We ran r2SCAN with HSE06 band edges on a Pm-for-Bi substitution in orthorhombic BVO (at the chemical potential limit most favorable to the defect) and found that its formation energy in the 0 charge state with the Fermi level at the valence band maximum is 0.25 eV.

When a defect pair of a C-for-O substitution and a Lu-for-Hf substitution in monoclinic hafnia (space group P2_1/c) is calculated with r2SCAN, the metastable transition level (4+/3+) above Ev is 0.90 eV, the metastable double donor level (2+/+) above Ev is 2.43 eV, the metastable donor level (+/0) above Ev is 2.22 eV, the metastable acceptor ionization energy (0/-) is 2.75 eV, the metastable double acceptor level (-/2-) above Ev is 2.48 eV and the metastable triple acceptor level (2-/3-) above Ev is 2.68 eV.

We ran r2SCAN on Mg4CuIn (space group C2/c) and found that its crystallographic density Dx is 3.68 g/cc, its energy above the lowest-energy combination of other phases is 26 meV per atom, its E_coh is 2.28 eV atom⁻¹ and its Fermi-level density of states is 0.33 per eV per atom.

When Ca2Au2Al6Si3 (space group I4mm) is calculated with r2SCAN, the resistivity–mean free path product along the worst axis is 91.7 ×10⁻¹⁶ Ω m².

We ran r2SCAN on Ag2HfSn (space group P4/mmm) and found that its EFG tensor eigenvalue Vzz for Ag is 4.27 ×10²¹ V/m², its asymmetry parameter of the electric field gradient at Ag is 0.25, its EFG tensor eigenvalue Vzz for Hf is 5.83 ×10²¹ V/m², its asymmetry parameter of the electric field gradient at Hf is 0.00, its Hf quadrupolar coupling constant CQ (absolute value) is 475 MHz and its maximum hafnium nuclear quadrupole resonance (NQR) frequency is 102 MHz.

When Ta3VMn2 (space group P4/mmm) is calculated with r2SCAN, the unscreened intraband plasma energy is 4.66 eV, the lowest principal unscreened plasma frequency is 3.65 eV, the first (lowest) plasmon energy is 22.60 eV, the percentage of solar radiation absorbed by an opaque slab is 41 %, the T_vis of a 10 nm film is 16 % and the spectral width of the hyperbolic regime is 0.00 eV.

When tetragonal lutetium pyrogermanate is calculated with r2SCAN, the main Raman peak position is 846 cm⁻¹, the percentage contribution of the strongest mode to the total integrated Raman intensity is 29, the absolute Raman efficiency of the dominant peak is 100 ×10⁻⁹ per cm per sr, the total Raman scattering efficiency is 360 ×10⁻⁹ per cm per sr and the average electronic permittivity εel is 3.56.

We ran r2SCAN on C interstitial migration in zinc telluride (ZnTe) (zinc-blende, charge state -2) (remark: this method missed its lab check) and found that its 3D migration barrier is 0.91 eV.

We ran r2SCAN on Pd3Pt2 (space group I4/mmm) and found that its G is 64.4 GPa, its Young's modulus is 176 GPa, its Poisson ratio is 0.36, its crystallographic density Dx is 15.6 g/cc, its bulk modulus B is 215 GPa and its elastic anisotropy index Aᵁ is 0.80.

We ran QSGW on K2Au2SnS4 (space group P-1) (geometry: r2SCAN-rVV10) and found that its calculated minimum direct band gap is 4.12 eV.

We ran HSE06 + spin-orbit coupling on holes in Ge(PO4)F (space group Pnma) and found that its thermopower S with 1e+18 carriers/cm³ at 300 K is 736 uV/K, its thermopower S with 1e+19 carriers/cm³ at 300 K is 537 uV/K, its thermopower S with 1e+20 carriers/cm³ at 300 K is 341 uV/K and its thermopower S with 1e+21 carriers/cm³ at 300 K is 155 uV/K.

When BaMgH4 (space group Cmcm) is calculated with r2SCAN (remark: has imaginary modes; without LO-TO splitting), the ω_max(Γ) is 1476 cm⁻¹.